crystal	space group	theory	result	experiment
HfB	Cmcm	DFT-r2SCAN	calculated band gap with SOC 0.00 eV	HfB (cubic, Fm-3m): band gap 0 eV (a metal, no gap)
InAu₂SnBi	C2/m, No. 12	DFT-HSE06	average volume per atom 25.2 A^3/atom	-